compound & space group & theory & calculated band gap [eV] \\
\hline
K2NiF4-type F4Rb2Zn & #139 & an optimally tuned hybrid with spin-orbit coupling & 9.93 \\
Cl6CoCs2Hg & #225 & r2SCAN+rVV10 & 1.05 \\
As4CsNaRh4 & #123 & r2SCAN & 0.00 \\
TlSbTe2 & R-3m & PBE & 0.00 \\